First-principles data

Task: estimate the r2SCAN result for TiPt12Zn3 (space group P4/mmm).
Answer: EFG tensor eigenvalue V_zz for Ti -0.29 ×10²¹ V/m², asymmetry parameter η of the Ti EFG tensor 0.00, abs(C_Q) for Ti 1.74 MHz and highest Ti NQR frequency 0.372 MHz